Computed values

Calculations on AuPd$_{3}$ in Cmmm with MACE-MPA-0 (machine-learned potential) yield a conventional cell volume of 128.8 Å³ and a number of atoms in the cell of 8.